Zr₂Ti₃N₅ (C2/m); DFT-PBEsol; volume of the unit cell: 207.2 Å³; number of formula units Z: 2
NiRhBO₅ (Cc); DFT-r2SCAN; volume of the unit cell (32 atoms): 305.3 Å³
α-CsPbI3 (Pm-3m); DFT-PBEsol; volume of the unit cell (Z = 1): 245.4 Å³; volume per atom: 49.07 Å³
Y3Au2Si4 (C2/m); DFT-r2SCAN; volume of the unit cell: 363.1 Å³; number of atoms in the cell: 18
Sb3TeI7 (P3m1); r²SCAN+D4; volume of the unit cell (Z = 1): 444.5 Å³
CdSn3O4 (Pmm2); DFT (LDA); volume of the unit cell (Z = 1): 130.7 Å³
B2 HfNi; DFT-PBEsol; volume of the unit cell: 31.00 Å³; number of formula units Z: 1
K₃YV₂O₈ (P3̄m1); DFT-PBEsol; volume of the unit cell (14 atoms): 226.6 Å³